DFT results

We ran PBEsol+DMFT on YVGe(100) (space group P4/nmm) (3.9 Å film) and found that its computed E_g is 0.00 eV.

When ordered Sr0.5Ca0.5Te (space group P4/mmm) (at 600 K) is calculated with r2SCAN+rVV10, the κ_lat (a axis) is 3.5 W/mK, the lattice thermal conductivity κ_l in the b direction is 3.5 W/mK and the LTC along the c-axis is 3.4 W/mK.

We ran r²SCAN on Sr2Pd3CuAl4 (space group P-4m2) and found that its product of resistivity and electron mean free path along the least favourable axis is 23.0 ×10⁻¹⁶ Ω m².

We ran r2SCAN+rVV10 on the P-6m2 TaN(10-11)/R3m BaTiO3(11-20) interface (remark: this method failed a lab check: work of separation) and found that its work of separation W_sep is 2.72 J/m^2.

When Mg4MnTe4S (space group I-4) is calculated with r2SCAN+rVV10, the electron DOS mass m_de is 1.5 mₑ, the N_c at 300 K is 4.5e+19 per cm³, the energy difference from the first conduction band to the next with the same spin is 0.00 eV, the effective mass of holes is 4.0 mₑ, the valence band DOS mass is 7.8 mₑ and the valence-band effective DOS at 300 K is 5.5e+20 per cm³.

We ran r2SCAN+U shifted to the HSE06 gap on Li2Mn(HPO4)(PO4) (space group P21) and found that its refractive index along the b axis at 589 nm is 1.72, its n(589 nm) at 5° from c is 1.75 and its refractive index at 589 nm nearly parallel to a* is 1.79.

When ordered Sc0.5In0.5N (space group P4/nmm) is calculated with LDA, the Hill shear modulus is 130.2 GPa, the VRH-averaged elastic modulus E is 323.9 GPa, the elastic stiffness constant C11 is 400.9 GPa, the elastic stiffness constant C12 is 92.46 GPa and the elastic stiffness constant C13 is 140.0 GPa.

When CoIn2 (space group I4/mcm) is calculated with PET-OMat-S (machine-learned potential), the lowest zone-centre optic mode frequency (negative when imaginary) is 60.25 cm-1.

We ran r2SCAN+rVV10 on the Pnma SrCO3(100)/Cmc21 Ge2ON2(110) interface, coincidence cell 2 and found that its work of separation W_sep is 0.886 J/m^2, its minimum interfacial distance is 1.86 Å and its interface dipole Δ is -0.960 eV.

We ran MACE-MPA-0 (machine-learned potential) on InGa2As2Sb(100) (space group Imm2) (8.4 Å film) and found that its surface energy γ is 0.41 J/m^2.

We ran r2SCAN+U on FeCrO3 (space group C2/m) and found that its ρ is 4.79 g/cm³. Measurements on FeCrO3 (R-3c) find a density of 5 g/cm³.

We ran RPBE on olivine-type lithium nickel phosphate and found that its E_f is -1.72 eV per atom.

We ran r2SCAN+rVV10 on Ba3Zn2As4 (space group C2/m) and found that its electric field gradient V_zz at Zn is 1.75 ×10²¹ V/m², its Zn-site field-gradient asymmetry parameter is 0.70, its absolute value of eQV_zz/h at the zinc nucleus is 5.16 MHz and its highest NQR transition frequency for Zn is 1.43 MHz.

When Ba3CeMnS6 (space group R-3c) is calculated with r2SCAN+rVV10, the energy above the ground-state hull is 0.0 meV/atom, the atomisation energy per atom is 5.16 eV per atom and the ρ is 4.64 g/cm³.

When ordered Mg0.5Hg0.5S (space group R3m) is calculated with r²SCAN, the energy above the ground-state hull is 40 meV/atom, the atomisation energy per atom is 2.94 eV per atom, the ρ is 4.94 g/cm³ and the formation energy with SOC is -0.927 eV per atom.

We ran r2SCAN+U on Ni2Si(P2O7)2 (space group C2/c) (at 300 K) and found that its cubic-to-harmonic force ratio in percent at classical thermal displacements is 13, its four-phonon scattering as a percentage of all scattering of heat-carrying phonons is 15 and its off-diagonal contribution to lattice thermal conductivity in percent is 21.

When SrPd3In2 (space group P63/mmc) is calculated with r²SCAN, the NN Pd–In separation is 2.70 Å and the NN Sr–Pd separation is 3.25 Å.

We ran r2SCAN+U shifted to the HSE06 gap on Li2PbVCl6 (space group R3) and found that its refractive index extrapolated to infinite wavelength is 1.88, its electronic dielectric constant is 3.54, its n at 589 nm is 1.93, its Δn(λ → ∞) is 0.011, its Δn(589 nm) is 0.011 and its Abbe value is 26.

When CuBSeS (space group Cc) (at 300 K) is calculated with r²SCAN, the median phonon mean free path for heat conduction is 140 nm, the median v_g of heat-carrying phonons is 3.3 km/s and the median phonon lifetime (heat-carrying modes) is 40 ps.

When electrons in CsSCN (space group Pnma) is calculated with r2SCAN + SOC, the S (300 K, doping 1e+18 cm⁻³) is -624 uV/K, the S (300 K, doping 1e+19 cm⁻³) is -426 uV/K, the S (300 K, doping 1e+20 cm⁻³) is -232 uV/K and the S (300 K, doping 1e+21 cm⁻³) is -66 uV/K.

We ran PBEsol+U on LaCu2BiO2Se2 (space group P4mm) (remark: doubtful: the gap is so narrow that the bands may be inverted) and found that its hole effective mass (harmonic mean over directions) is 0.991 mₑ.

We ran HSE06 + SOC on holes in SrZn(CN2)2 (space group Cmcm) and found that its S (900 K, doping 1e+18 cm⁻³) is 740 uV/K, its S (900 K, doping 1e+19 cm⁻³) is 542 uV/K, its S (900 K, doping 1e+20 cm⁻³) is 345 uV/K and its S (900 K, doping 1e+21 cm⁻³) is 161 uV/K.

When the (210) surface of Co2FeAl (space group Fm-3m) is calculated with r²SCAN, the surface energy γ is 2.77 J/m^2.

We ran r²SCAN on VNi4Pt (space group F-43m) and found that its unscreened plasma frequency is 3.10 eV, its Fermi velocity v_F (rms) is 2.76 ×10⁵ m/s, its product of electrical resistivity ρ and carrier mean free path λ is 14.5 ×10⁻¹⁶ Ω m² and its transport spin polarisation is -19 %.

We ran r²SCAN on MgHf2N (space group R-3m) (started as C2/m) and found that its average volume per atom is 17.0 Å3/atom.

We ran r2SCANh on Cs4MgCdSn2 (space group Cm) (remark: doubtful: it includes the strain energy of another functional's geometry) and found that its energy per atom referenced to the C2/m-ordered phase with 100% unlike pairs is -9.395 meV/atom.

When Sc3As2S(010) (space group Immm) (5.3 Å film) is calculated with HSE, the computed E_g is 0.00 eV.

When a LaGe/InAlAs2(110) Schottky contact is calculated with r²SCAN, the energy per unit interface area is -0.31 J/m^2.

When VTaGe4 (space group P-1) is calculated with r²SCAN, the average volume per atom is 15.3 Å3/atom.

We ran r²SCAN on YZrRh2 (space group Fm-3m) and found that its compression modulus is 142 GPa.

When FrK4I5 (space group Immm) is calculated with r2SCAN + SOC, the spin-splitting energy ΔE (VB) is 0.00 meV, the valence-band spin-splitting constant is 0.00 eV Å, the spin splitting Δ_CB is 0.00 meV and the spin-splitting parameter α of the conduction band is 0.00 eV Å.

When MnCo4Te6 (space group R-3) (-2% biaxial strain in the (0001) plane) is calculated with GGA-PBEsol (remark: not the ground state), the ε_⊥ (normal to the (0001) plane) is 2.474 %.